DFT results

With TM, we obtain for AlGa2InAs4 [I-42m] a conventional cell volume of 379.3 Å³, a number of formula units Z of 2 and a volume per atom of 23.71 Å³.
With MACE-MPA-0 (machine-learned potential), we obtain for Al2LuYO6 [P-3m1] a unit cell volume (10 atoms) of 117.3 Å³.
With GGA-PBE, we obtain for RuZrSi [P-62m] a unit cell volume of 144.4 Å³ and a number of atoms in the cell of 9.
Calculations on Mg5Zn2Se7 [Immm] with GGA-PBEsol yield a volume of the conventional unit cell of 551.4 Å³ and a number of atoms in the cell of 28.
Calculations on HfAc2N2Te2 [I4/mmm] with r²SCAN yield a volume of the conventional unit cell (Z = 2) of 338.3 Å³.
Calculations on Cd3Pb3S2Se4 [P4mm] with r²SCAN yield a volume of the unit cell of 307.3 Å³ and a number of atoms in the cell of 12.
With r²SCAN, we obtain for Tl4Pd11NiH3 [Pmmm] a unit cell volume of 267.5 Å³, a number of formula units Z of 1 and a volume per atom of 14.08 Å³.
Calculations on LuLiO2 [R-3m] with MACE-MPA-0 (machine-learned potential) yield a volume of the unit cell (hexagonal axes, Z = 3) of 139.7 Å³ and a volume per atom of 11.64 Å³.
Calculations on CrRb2F5 [P4/mmm] with r²SCAN yield a unit-cell volume (8 atoms) of 149.9 Å³.
With r²SCAN, we obtain for La3Ag [Imm2] a cell volume (Z = 2) of 256.4 Å³ and a volume per atom of 32.05 Å³.
With GGA-PBEsol, we obtain for TiFe4In [F-43m] (remark: doubtful) a volume of the conventional unit cell (24 atoms) of 306.5 Å³.
Calculations on Tc3Pd [P63/mmc] with r²SCAN yield a unit cell volume (Z = 2) of 114.3 Å³.
With r²SCAN+rVV10, we obtain for BiK3Te3 [P2_13] a cell volume V (28 atoms) of 1085 Å³.
With r²SCAN, we obtain for NiFe7 [R-3m] a volume of the conventional unit cell (hexagonal axes, Z = 3) of 278.9 Å³.
With r²SCAN, we obtain for Na4Cu2Te2S [Cmcm] a unit cell volume of 994.7 Å³, a number of formula units Z of 4 and a volume per atom of 27.63 Å³.
Calculations on SrHfZn4Sb4 [P2/m] with MACE-MPA-0 (machine-learned potential) (remark: doubtful: it relaxed to a cell whose proportions differ from the given one's by over 8%) yield a volume of the conventional unit cell of 245.0 Å³ and a number of atoms in the cell of 10.
Calculations on V3O5 [Cmcm] with r²SCAN+rVV10 yield a conventional cell volume (Z = 4) of 350.4 Å³.
Calculations on Ag2SrGeO4 [I222] with mBEEF yield a conventional cell volume of 243.5 Å³, a number of atoms in the cell of 16 and a volume per atom of 15.22 Å³.
With r²SCAN, we obtain for Zn2Ga2O5 [C2/m] a conventional cell volume of 1462 Å³ and a number of atoms in the cell of 144.
With GGA-PBEsol, we obtain for Sc3YB4O12 [R32] a cell volume V (hexagonal axes, Z = 3) of 643.8 Å³.
With optB86b-vdW, we obtain for GeAs2Se [Pmc21] a conventional cell volume (Z = 2) of 186.8 Å³.
Calculations on Ni4ZrHf2As4 [I-42m] with MACE-MPA-0+D3(BJ) (machine-learned potential) yield a volume of the conventional unit cell (22 atoms) of 366.0 Å³.
With MACE-MPA-0 (machine-learned potential), we obtain for XA-type CoFe2Si a unit cell volume (Z = 4) of 177.2 Å³.
With HISS, we obtain for YGeS [P4/nmm] a unit-cell volume of 124.4 Å³ and a number of formula units Z of 2.
Calculations on Ba2YCuS4 [C2/m] with r²SCAN yield a conventional cell volume of 832.6 Å³, a number of atoms in the cell of 32 and a volume per atom of 26.02 Å³.
With PET-MAD-S 1.6+D3(BJ) (machine-learned potential), we obtain for Cu2NaKS2 [Imm2] a volume of the unit cell of 462.7 Å³, a number of formula units Z of 4 and a volume per atom of 19.28 Å³.
With PET-OMAD-S (machine-learned potential), we obtain for HgPbSTe [Pmm2] a cell volume of 276.6 Å³, a number of atoms in the cell of 8 and a volume per atom of 34.58 Å³.
With GGA-PBEsol, we obtain for ZnRh2Ti [Fm-3m] a unit cell volume (16 atoms) of 217.7 Å³ and a volume per atom of 13.60 Å³.
With GGA-PBEsol, we obtain for VP4 [C2/c] a unit-cell volume (20 atoms) of 308.1 Å³.
With LAK, we obtain for BeOsSi [I4mm] a unit cell volume (Z = 2) of 68.29 Å³.
With GGA-PBEsol, we obtain for ZnLi2Ge [F-43m] a cell volume of 226.4 Å³ and a number of formula units Z of 4.
With GGA-PBE, we obtain for Sn3GaHf5 [P6_3/mcm] a cell volume (Z = 2) of 382.6 Å³.